Calculated properties

Sr2GdTaO6 (P21/c) was studied in r²SCAN (remark: the magnetic order is undecided), where its magnetic moment per atom equals 0.70 μ_B/atom.

TiAu2Cu (P4mm) was studied in PBEsol, where its magnetic moment per atom equals 0.14 μ_B/atom.

Within r²SCAN, La$_{2}$Np$_{2}$O$_{7}$ (Fd$\bar{3}$m, cubic) is found to have a magnetic moment per atom of 0.55 μ_B/atom.

MnFe2Ni8 (C2/m) (+3.6% uniaxial strain along [100]) was studied in r²SCAN, where its magnetic moment per atom equals 1.34 μ_B/atom.

RuTa$_{2}$V$_{3}$ (R$\bar{3}$m, rhombohedral) was studied in r²SCAN, where its magnetic moment per atom equals 0.00 μ_B/atom.

La$_{2}$MgNiO$_{6}$ (C2/m, monoclinic) was studied in r²SCAN+U, where its magnetic moment per atom equals 0.00 μ_B/atom.

Fe$_{2}$GeMn$_{2}$Sc$_{4}$Si$_{3}$ (Pm, monoclinic) (2/2 superlattice) was studied in HSE06, where its magnetic moment per atom equals 1.09 μ_B/atom.

Ni$_{3}$Pd$_{5}$ (P4/mmm, tetragonal) was studied in r²SCAN, where its magnetic moment per atom equals 0.55 μ_B/atom.

CuGeZr$_{2}$ (P2$_{1}$/m, monoclinic) was studied in r²SCAN, where its magnetic moment per atom equals 0.09 μ_B/atom.

Cl$_{6}$MnTi (R$\bar{3}$, rhombohedral) (shear strain of +3.38% between the [11$\bar{2}$0] and [0001] directions) was studied in MS2, where its magnetic moment per atom equals 0.62 μ_B/atom.

Ag$_{2}$FeKO$_{8}$V$_{2}$ (P$\bar{3}$, trigonal) was studied in r²SCAN+U, where its magnetic moment per atom equals 0.00 μ_B/atom.

Within LDA, AlAuMn$_{2}$ (P4/mmm, tetragonal) is found to have a magnetic moment per atom of 1.29 μ_B/atom.

Y2W3O12 (P-1) was studied in r²SCAN, where its magnetic moment per atom equals 0.00 μ_B/atom.

Within r²SCAN+rVV10, C32H26CuN8O10 (P-1) is found to have a magnetic moment per atom of 0.01 μ_B/atom.

Within r²SCAN, Pd$_{2}$PtRu (P4mm, tetragonal) is found to have a magnetic moment per atom of 0.00 μ_B/atom.

YNi2PaO6 (P21/c) was studied in r²SCAN+U, where its magnetic moment per atom equals 0.00 μ_B/atom.

CrW$_{4}$ (R$\bar{3}$m, rhombohedral) was studied in r²SCAN, where its magnetic moment per atom equals 0.00 μ_B/atom.

Within r²SCAN, AlReO4 (I-4m2) is found to have a magnetic moment per atom of 0.00 μ_B/atom.

Co$_{3}$Ni$_{2}$Pt$_{3}$ (Immm, orthorhombic) was studied in r²SCAN, where its magnetic moment per atom equals 1.09 μ_B/atom.

Ga$_{7}$Ir$_{2}$Sc (I4/mmm, tetragonal) was studied in r²SCAN, where its magnetic moment per atom equals 0.00 μ_B/atom.

Ga$_{2}$S$_{2}$Se (Cmc2$_{1}$, orthorhombic) was studied in r²SCAN+rVV10, where its magnetic moment per atom equals 0.00 μ_B/atom.

santarosaite (copper(II) metaborate) was studied in PBE+D3 (remark: in its own antiferromagnetic order), where its magnetic moment per atom equals 0.00 μ_B/atom.

Within r²SCAN, EuBe2(BO3)2 (Fddd) is found to have a magnetic moment per atom of 0.64 μ_B/atom.

ErIrGe (Pnma) was studied in r²SCAN (remark: 4f moments left out), where its magnetic moment per atom equals 0.00 μ_B/atom.